DFT results

HSE06 gives ScTi2Fe3 in P4/mmm a DOS within ~0.2 eV of EF of 0.270 states/eV per atom.
r²SCAN predicts that K2HgCl4·H2O in Pbam has an average partial charge on potassium by Bader partitioning of 0.87 e, an average partial charge on mercury by Bader partitioning of 0.92 e, an average partial charge on oxygen by Bader partitioning of -1.24 e, an average partial charge on hydrogen by Bader partitioning of 0.59 e and an average partial charge on chlorine by Bader partitioning of -0.65 e.
r²SCAN predicts that BaAg6Sn4 in P-6m2 has an ε′(633 nm) of -11 and an absorptive part ε2 of the complex permittivity for 633 nm light of 13.
r²SCAN predicts that the (111) surface of Ca2Ge7O16 in P-4b2 has an E_surf of 1.28 J m-2.